Li₄RuSiO₆ in C2 / r²SCAN / net moment: 2.00 μB/formula unit
Bi₂RuAlO₆ in R3̄ / LAK (remark: another spin order may be lower) / net moment: 1.0 μB/formula unit
TiSeS in P3̄m1 / r2SCAN+rVV10 / net moment: 0.00 μB/formula unit
WRe₂Ni in Cmcm / r²SCAN / net moment: 0.00 μB/formula unit
Cs₃Na₂LaCl₉ in P3̄m1 / r2SCAN+rVV10 / net moment: 1.00 μB/formula unit
Rh5Fe in P4/mmm / AM05 (remark: not the ground state) / net moment: 2.44 μB/formula unit
Li₂ZnCl₄ (lithium tetrachlorozincate) in I4̄ / GGA-PBE / net moment: 0.00 μB/formula unit
Cu₂AgIn₃ in Pmma / r²SCAN / net moment: 0.00 μB/formula unit